r²SCAN gives Ca3N2 (space group #167) a volume of the unit cell (hexagonal axes, Z = 6) of 541.5 Å³.
r²SCAN gives Ga3Cu5O8 (space group #166) a cell volume V (hexagonal axes, 48 atoms) of 523.2 Å³.
HSE06 predicts that RbTlMgSnO4 (space group I-4) has a cell volume V (16 atoms) of 291.8 Å³.
PET-OMat-S (machine-learned potential) gives tetragonal GeP a volume of the conventional unit cell (Z = 2) of 73.10 Å³.
r²SCAN predicts that NbInO4 (space group #63) has a unit cell volume of 354.6 Å³ and a number of formula units Z of 4.
PET-MAD-S 1.6+D3(BJ) (machine-learned potential) gives BS (space group #42) a cell volume V of 218.8 Å³, a number of atoms in the cell of 16 and a volume per atom of 13.68 Å³.
r²SCAN predicts that CsTeF5 (space group #1) has a conventional cell volume (Z = 1) of 136.9 Å³.
HSE06+D3(BJ) predicts that H3Se2 (space group #1) has a unit-cell volume (10 atoms) of 166.3 Å³.
r²SCAN predicts that CuLa2GeN (space group #11) has a volume of the conventional unit cell (10 atoms) of 213.6 Å³ and a volume per atom of 21.36 Å³.
PET-MAD-S 1.6 (machine-learned potential) gives BaLa2Se3 (space group P-3m1) a conventional cell volume (6 atoms) of 183.7 Å³.
r²SCAN predicts that CuPb5F12 (space group #12) has a volume of the unit cell (36 atoms) of 598.7 Å³.
r2SCAN+U+rVV10 gives AlTiSe3 (space group P212121) a unit cell volume (40 atoms) of 902.4 Å³.
r²SCAN predicts that NaBa2HF6 (space group #12) has a cell volume (Z = 2) of 325.4 Å³.
PBEsol predicts that Zn6HfSc2 (space group #191) has a cell volume (9 atoms) of 148.0 Å³.
PBE predicts that CSi7 (space group Pm) has a cell volume (16 atoms) of 280.1 Å³.
MACE-MPA-0 (machine-learned potential) predicts that Ge2CdZnO4 (space group #6) has a cell volume of 120.0 Å³ and a number of atoms in the cell of 8.
r²SCAN gives Zr8BiTe15 (space group #6) a unit cell volume (24 atoms) of 772.8 Å³ and a volume per atom of 32.20 Å³.
PET-MAD-S 1.6 (machine-learned potential) predicts that Mg3Ag2CuY3 (space group #189) has a unit cell volume of 206.4 Å³ and a number of atoms in the cell of 9.
PBEsol gives InPdCoTi (space group #129) a volume of the unit cell (8 atoms) of 117.6 Å³ and a volume per atom of 14.70 Å³.
r²SCAN gives RuSi (space group #12) a unit cell volume (8 atoms) of 117.0 Å³.
PBEsol predicts that trigonal silver fulminate (AgNCO) has a unit cell volume (hexagonal axes) of 1203 Å³ and a number of formula units Z of 18.
CHGNet 0.3.0 (machine-learned potential) predicts that NiTi3O6 (space group #146) has a unit cell volume (hexagonal axes) of 314.4 Å³ and a number of atoms in the cell of 30.
r²SCAN gives PbTi2Si3 (space group #59) a volume of the conventional unit cell (Z = 2) of 203.4 Å³ and a volume per atom of 16.95 Å³.
r2SCAN+rVV10 predicts that ZrMgF6 (space group #148) has a conventional cell volume (hexagonal axes, 24 atoms) of 327.6 Å³.
PET-OMat-S (machine-learned potential) predicts that VNbSi2 (space group #47) has a unit-cell volume of 58.27 Å³ and a number of formula units Z of 1.
PBEsol predicts that Co2RuSi6 (space group P-3m1) has a volume of the conventional unit cell (Z = 1) of 119.8 Å³.
HSE06 gives Ti12Hf3PtO32 (space group #5) a unit cell volume (Z = 2) of 1013 Å³.
r²SCAN predicts that ScCsSb2 (space group #187) has a conventional cell volume of 153.0 Å³ and a number of atoms in the cell of 4.
r²SCAN predicts that In2MgSe4 (space group #121) has a unit cell volume of 401.7 Å³ and a number of formula units Z of 2.
r2SCAN+D4 gives LiBiSe2 (space group R-3m) a volume of the conventional unit cell (hexagonal axes) of 286.9 Å³ and a number of formula units Z of 3.
MACE-MPA-0 (machine-learned potential) predicts that HfMg2S3O (space group #8) has a unit cell volume of 296.4 Å³, a number of atoms in the cell of 14 and a volume per atom of 21.17 Å³.
PBEsol predicts that YFe2 (space group Fd-3m) has a cell volume V of 363.8 Å³ and a number of atoms in the cell of 24.